When the lanthanum chromium americium oxide La3Cr4AmO12 [Pm, #6] is calculated with HSE06, the sizes of the largest moments within atomic spheres (Am) is 5.46 μB and the sizes of the largest moments within atomic spheres (Cr) is 2.41 μB.